DFT results

Calculations on VFeGaC (P63mc) with MACE-MPA-0 (machine-learned potential) yield an elastic stiffness coefficient c<sub>44</sub> of 76.69 GPa, a Poisson's ratio (Voigt–Reuss–Hill average) of 0.312, a longitudinal sound velocity v<sub>l</sub> (polycrystalline) of 5.902 km s⁻¹, an isotropic aggregate V<sub>S</sub> of 3.086 km s⁻¹ and a Debye temperature (elastic) of 457.3 K. Calculations on rhombohedral Ca<sub>4</sub>Pt<sub>2</sub>Pd (R-3m, No. 166) with PET-OMat-S (machine-learned potential) yield an elastic stiffness coefficient c<sub>44</sub> of 25.09 GPa, a Poisson's ratio (Voigt–Reuss–Hill average) of 0.317, a longitudinal sound velocity v<sub>l</sub> (polycrystalline) of 3.578 km s⁻¹, an isotropic aggregate V<sub>S</sub> of 1.851 km s⁻¹ and a Debye temperature (elastic) of 212.5 K. Calculations on rhombohedral Pd<sub>3</sub>O<sub>8</sub> (R-3, No. 148) with MACE-MPA-0 (machine-learned potential) yield an elastic stiffness coefficient c<sub>44</sub> of 25.02 GPa, a Poisson's ratio (Voigt–Reuss–Hill average) of 0.337, a longitudinal sound velocity v<sub>l</sub> (polycrystalline) of 4.774 km s⁻¹, an isotropic aggregate V<sub>S</sub> of 2.368 km s⁻¹ and a Debye temperature (elastic) of 346.7 K. Calculations on WIr3Ni4 (I4/mmm) with MACE-MPA-0 (machine-learned potential) yield an elastic stiffness coefficient c<sub>44</sub> of 151.5 GPa, a Poisson's ratio (Voigt–Reuss–Hill average) of 0.318, a longitudinal sound velocity v<sub>l</sub> (polycrystalline) of 5.183 km s⁻¹, an isotropic aggregate V<sub>S</sub> of 2.678 km s⁻¹ and a Debye temperature (elastic) of 379.7 K. Calculations on trigonal MgAl<sub>2</sub>SnO<sub>6</sub> (P-3m1, No. 164) with rVV10 yield an elastic stiffness coefficient c<sub>44</sub> of 44.59 GPa and a Poisson's ratio (Voigt–Reuss–Hill average) of 0.231. Calculations on tetragonal Ta<sub>3</sub>Mo<sub>5</sub> (P4/mmm, No. 123) with PET-OMAD-S (machine-learned potential) yield an elastic stiffness coefficient c<sub>44</sub> of 67.51 GPa, a Poisson's ratio (Voigt–Reuss–Hill average) of 0.343, a longitudinal sound velocity v<sub>l</sub> (polycrystalline) of 5.058 km s⁻¹, an isotropic aggregate V<sub>S</sub> of 2.470 km s⁻¹ and a Debye temperature (elastic) of 327.2 K. Calculations on rhombohedral MnCoF<sub>6</sub> (R-3, No. 148) with MACE-MPA-0 (machine-learned potential) (remark: not the ground state) yield an elastic stiffness coefficient c<sub>44</sub> of 42.33 GPa, a Poisson's ratio (Voigt–Reuss–Hill average) of 0.158, a longitudinal sound velocity v<sub>l</sub> (polycrystalline) of 4.697 km s⁻¹, an isotropic aggregate V<sub>S</sub> of 2.993 km s⁻¹ and a Debye temperature (elastic) of 416.4 K. With MACE-MPA-0 (machine-learned potential), we obtain for tetragonal TmAgSe<sub>2</sub> (P-42<sub>1</sub>m, No. 113) an elastic stiffness coefficient c<sub>44</sub> of 25.88 GPa, a Poisson's ratio (Voigt–Reuss–Hill average) of 0.268, a longitudinal sound velocity v<sub>l</sub> (polycrystalline) of 3.361 km s⁻¹, an isotropic aggregate V<sub>S</sub> of 1.893 km s⁻¹ and a Debye temperature (elastic) of 217.2 K. Calculations on ZnNi2Br6 (P-31m) with r2SCAN+rVV10 yield an elastic stiffness coefficient c<sub>44</sub> of 5.98 GPa, a maximum site-projected spin moment of 1.536 μB and a Poisson's ratio (Voigt–Reuss–Hill average) of 0.271. Calculations on tetragonal ScRh<sub>2</sub>Cu (P4/mmm, No. 123) with PET-OMat-S (machine-learned potential) yield an elastic stiffness coefficient c<sub>44</sub> of 77.83 GPa, a Poisson's ratio (Voigt–Reuss–Hill average) of 0.337, a longitudinal sound velocity v<sub>l</sub> (polycrystalline) of 5.049 km s⁻¹, an isotropic aggregate V<sub>S</sub> of 2.501 km s⁻¹ and a Debye temperature (elastic) of 341.0 K. With SevenNet-0 (machine-learned potential), we obtain for tetragonal Ag<sub>2</sub>CuSiSe<sub>4</sub> (I-42m, No. 121) an elastic stiffness coefficient c<sub>44</sub> of 15.25 GPa, a Poisson's ratio (Voigt–Reuss–Hill average) of 0.401, a longitudinal sound velocity v<sub>l</sub> (polycrystalline) of 3.510 km s⁻¹, an isotropic aggregate V<sub>S</sub> of 1.428 km s⁻¹ and a Debye temperature (elastic) of 166.1 K. With PET-OMat-S (machine-learned potential), we obtain for Zr2Ge (I4/mcm) an elastic stiffness coefficient c<sub>44</sub> of 96.49 GPa, a Γ-point frequency of the computational cell's topmost phonon branch of 246.1 cm⁻¹, a Poisson's ratio (Voigt–Reuss–Hill average) of 0.216, a longitudinal sound velocity v<sub>l</sub> (polycrystalline) of 5.748 km s⁻¹, an isotropic aggregate V<sub>S</sub> of 3.460 km s⁻¹ and a Debye temperature (elastic) of 418.8 K. With GGA-PBEsol, we obtain for tetragonal EuAgTeF (P4/nmm, No. 129) an elastic stiffness coefficient c<sub>44</sub> of 28.26 GPa, a maximum site-projected spin moment of 6.765 μB, a Poisson's ratio (Voigt–Reuss–Hill average) of 0.316, a longitudinal sound velocity v<sub>l</sub> (polycrystalline) of 3.320 km s⁻¹, an isotropic aggregate V<sub>S</sub> of 1.724 km s⁻¹ and a Debye temperature (elastic) of 207.8 K. With SevenNet-0 (machine-learned potential), we obtain for Mn3PtNi4 (I4/mmm) (remark: doubtful: it relaxed to a cell whose proportions differ from the given one's by over 8%) an elastic stiffness coefficient c<sub>44</sub> of 61.06 GPa, a Poisson's ratio (Voigt–Reuss–Hill average) of 0.357, a longitudinal sound velocity v<sub>l</sub> (polycrystalline) of 4.762 km s⁻¹, an isotropic aggregate V<sub>S</sub> of 2.245 km s⁻¹ and a Debye temperature (elastic) of 322.7 K. With SevenNet-l3i5 (machine-learned potential), we obtain for trigonal Ag<sub>3</sub>ZnAl<sub>6</sub> (P-3m1, No. 164) (remark: doubtful: the cell is unstable against strain in DFT) an elastic stiffness coefficient c<sub>44</sub> of 16.21 GPa, a Poisson's ratio (Voigt–Reuss–Hill average) of 0.419, a longitudinal sound velocity v<sub>l</sub> (polycrystalline) of 4.287 km s⁻¹, an isotropic aggregate V<sub>S</sub> of 1.603 km s⁻¹ and a Debye temperature (elastic) of 211.1 K. With SevenNet-0+D3(BJ) (machine-learned potential), we obtain for tetragonal Ba<sub>2</sub>AgSbO<sub>6</sub> (I4/m, No. 87) an elastic stiffness coefficient c<sub>44</sub> of 24.13 GPa, a Poisson's ratio (Voigt–Reuss–Hill average) of 0.341, a longitudinal sound velocity v<sub>l</sub> (polycrystalline) of 4.632 km s⁻¹, an isotropic aggregate V<sub>S</sub> of 2.276 km s⁻¹ and a Debye temperature (elastic) of 309.4 K. Calculations on trigonal Ti<sub>2</sub>VAlC<sub>2</sub> (P3m1, No. 156) with MACE-MPA-0 (machine-learned potential) yield an elastic stiffness coefficient c<sub>44</sub> of 117.1 GPa, a Poisson's ratio (Voigt–Reuss–Hill average) of 0.228, a longitudinal sound velocity v<sub>l</sub> (polycrystalline) of 8.589 km s⁻¹, an isotropic aggregate V<sub>S</sub> of 5.098 km s⁻¹ and a Debye temperature (elastic) of 732.1 K. With MACE-MPA-0 (machine-learned potential), we obtain for tetragonal Ta<sub>2</sub>Ni<sub>2</sub>Al (P4/mbm, No. 127) an elastic stiffness coefficient c<sub>44</sub> of 89.81 GPa, a Poisson's ratio (Voigt–Reuss–Hill average) of 0.351, a longitudinal sound velocity v<sub>l</sub> (polycrystalline) of 4.877 km s⁻¹, an isotropic aggregate V<sub>S</sub> of 2.334 km s⁻¹ and a Debye temperature (elastic) of 319.6 K. With SevenNet-0 (machine-learned potential), we obtain for tetragonal Y<sub>2</sub>AsBi (P4/mmm, No. 123) an elastic stiffness coefficient c<sub>44</sub> of 13.76 GPa, a Poisson's ratio (Voigt–Reuss–Hill average) of 0.333, a longitudinal sound velocity v<sub>l</sub> (polycrystalline) of 3.861 km s⁻¹, an isotropic aggregate V<sub>S</sub> of 1.933 km s⁻¹ and a Debye temperature (elastic) of 210.8 K. With SevenNet-0 (machine-learned potential), we obtain for tetragonal SrAg<sub>2</sub>GaSi (I4mm, No. 107) an elastic stiffness coefficient c<sub>44</sub> of 25.90 GPa, a Poisson's ratio (Voigt–Reuss–Hill average) of 0.351, a longitudinal sound velocity v<sub>l</sub> (polycrystalline) of 3.649 km s⁻¹, an isotropic aggregate V<sub>S</sub> of 1.748 km s⁻¹ and a Debye temperature (elastic) of 210.1 K. With EAM (force field), we obtain for trigonal CoPt (P-3m1, No. 164) an elastic stiffness coefficient c<sub>44</sub> of 62.15 GPa, a Poisson's ratio (Voigt–Reuss–Hill average) of 0.373, a longitudinal sound velocity v<sub>l</sub> (polycrystalline) of 4.414 km s⁻¹, an isotropic aggregate V<sub>S</sub> of 1.986 km s⁻¹ and a Debye temperature (elastic) of 283.4 K. Calculations on CoPtRu2Al4 (P4mm) with SevenNet-0 (machine-learned potential) yield an elastic stiffness coefficient c<sub>44</sub> of 62.09 GPa, a Poisson's ratio (Voigt–Reuss–Hill average) of 0.370, a longitudinal sound velocity v<sub>l</sub> (polycrystalline) of 5.554 km s⁻¹, an isotropic aggregate V<sub>S</sub> of 2.522 km s⁻¹ and a Debye temperature (elastic) of 357.4 K. With EAM (force field), we obtain for rhombohedral MgNi<sub>2</sub>Cu<sub>3</sub> (R-3m, No. 166) (remark: doubtful: it relaxed to a cell whose proportions differ from the given one's by over 8%) an elastic stiffness coefficient c<sub>44</sub> of 27.37 GPa, a Poisson's ratio (Voigt–Reuss–Hill average) of 0.398, a longitudinal sound velocity v<sub>l</sub> (polycrystalline) of 4.826 km s⁻¹, an isotropic aggregate V<sub>S</sub> of 1.991 km s⁻¹ and a Debye temperature (elastic) of 279.4 K. Calculations on rhombohedral KBa<sub>2</sub>O<sub>6</sub>At (R-3, No. 148) with HISS yield an elastic stiffness coefficient c<sub>44</sub> of 2.91 GPa.